| Crystal | Space group | Functional | Result |
|---|---|---|---|
| Ca4HfAs4 | Cm | r2SCAN | ΔH_f -1.3 eV per atom |
| Rb₂PdP₂ | No. 63 | r2SCAN | shear modulus μ 12 GPa; Young's modulus 31 GPa |
| silica(101̄0) (P3₂21) covered by tellurium trioxide (011̄2) (R3̄c) | - | r2SCAN+rVV10 with HSE06 band edges | VBO (TeO₃ − SiO₂) 0.122 eV; CBO (TeO₃ − SiO₂) -4.60 eV |
| RuTa3S8 | Imm2 | r2SCAN+rVV10 | density of states at the Fermi level 0.28 per eV per atom |